Calculated properties

1. C$_{22}$H$_{18}$Cl$_2$N$_2$Pd [#2]: hybrid DFT (HSE06) computed minimum direct band gap 3.85 eV, computed energy gap including spin-orbit interaction 3.79 eV
2. CuAl2Cr3Se8 [R3m]: hybrid DFT (HSE06) computed minimum direct band gap 1.62 eV
3. Nb$_3$TeAt$_7$ [#156]: r2SCAN+rVV10 computed minimum direct band gap 0.45 eV, computed energy gap including spin-orbit interaction 0.00 eV
4. MgV$_8$(PO$_4$)$_{12}$ [#1]: hybrid DFT (HSE06) computed minimum direct band gap 2.10 eV